Computed values

Ba₂IrNbO₆ (space group Fm-3m) | r²SCAN | volume of the conventional unit cell: 534.0 Å³ | number of formula units Z: 4
K$_{2}$Zn$_{2}$PdO$_{4}$ (space group Pbam) | r²SCAN | unit cell volume: 334.4 Å³ | number of formula units Z: 2 | volume per atom: 18.58 Å³
HfZr5C (space group Cm) | PET-MAD-S 1.6 (machine-learned potential) | unit cell volume (Z = 2): 295.7 Å³ | volume per atom: 21.12 Å³
HfNi$_{2}$Si$_{2}$ (space group I4/mmm) | r²SCAN | cell volume: 133.4 Å³ | number of formula units Z: 2
Mn2(SO4)3 (space group C2/c) | r2SCAN+U | cell volume: 849.3 Å³ | number of atoms in the cell: 68
Si$_{3}$Sb$_{4}$ (space group Fd$\bar{3}$m) | MS2 | conventional cell volume: 1423 Å³ | number of atoms in the cell: 56 | volume per atom: 25.41 Å³
Bi$_{2}$SO$_{6}$ (space group Ccce) | MACE-MPA-0 (machine-learned potential) | conventional cell volume: 482.4 Å³ | number of atoms in the cell: 36
Ag$_{4}$Al$_{3}$GaO$_{8}$ (space group R$\bar{3}$m) | WC | cell volume (hexagonal axes): 546.2 Å³ | number of atoms in the cell: 48 | volume per atom: 11.38 Å³
aluminum (space group Pm$\bar{3}$n) | GGA-PBEsol | unit cell volume (8 atoms): 132.8 Å³
zircon-type yttrium orthovanadate | DFT-LDA | conventional cell volume: 306.0 Å³ | number of atoms in the cell: 24
ordered Mg$_{0.25}$Cd$_{0.75}$O (space group P$\bar{4}$3m) | HSE | cell volume V (8 atoms): 120.5 Å³
InAlN$_{2}$ (space group P3m1) | DFT-LDA | conventional cell volume: 50.19 Å³ | number of formula units Z: 1